Q: What does r2SCAN+rVV10 give for the (0001) surface plane of beta-Zr2N2S?
A: The surface formation energy is 1.4 J m-2.

Task: estimate the r2SCAN+D3(BJ) result for the (10-10) surface plane of Sc4AgCu2Ga [R-3m, no. 166] (6.7 Å thick film).
Answer: surface formation energy 1.8 J m-2

Task: estimate the r2SCAN+rVV10 result for the (012) surface plane of ThCu5Sn [Pnma, no. 62].
Answer: surface formation energy 1.8 J m-2

Task: estimate the PBEsol result for the (100) surface plane of MnAgZn [P4/nmm, no. 129] (4.2 Å thick film) (remark: doubtful: the cell's symmetry or starting geometry may have kept it from a lower structure).
Answer: surface formation energy 1.9 J m-2

Task: estimate the r²SCAN result for the (110) surface of CrMn2C [Cmcm] (12.6 Å film) (remark: doubtful).
Answer: surface formation energy 2.0 J m-2

Q: What does r²SCAN give for the (110) surface plane of half-Heusler LiAlSi?
A: The surface formation energy is 0.9 J m-2.

Q: What does r²SCAN give for the (221) surface of SrLaGa3O7 [Cmm2] (another cut)?
A: The surface formation energy is 1.2 J m-2.

Task: estimate the r2SCAN+rVV10 result for the (30-1) surface of Er3ScS6 [P21/m].
Answer: surface formation energy 0.9 J m-2

Task: estimate the r²SCAN result for the (110) surface plane of SrYHf2N4 [Imma, no. 74].
Answer: surface formation energy 1.0 J m-2

Task: estimate the r²SCAN result for the (40-1) surface of IrTe2 [C2/m].
Answer: surface formation energy 0.6 J m-2

Q: What does r²SCAN give for the (210) surface plane of pyrite-type PtAs2 (remark: may be polar)?
A: The surface formation energy is 1.5 J m-2.

Task: estimate the r²SCAN result for the (010) surface plane of Au4Pb3 [Cmcm, no. 63].
Answer: surface formation energy 0.5 J m-2

Q: What does r²SCAN give for the (100) surface of Ba2Ir3O8 [C2/m]?
A: The surface formation energy is 0.7 J m-2.

Task: estimate the r²SCAN result for the (601) surface plane of HfTa2Nb2W12Os2 [C2/m, no. 12].
Answer: surface formation energy 3.5 J m-2

Q: What does r²SCAN give for the (001) surface of YAlC [Cmcm]?
A: The surface formation energy is 1.3 J m-2.

Task: estimate the r²SCAN result for the (0001) surface of NaScTe2 [R-3m].
Answer: surface formation energy 0.4 J m-2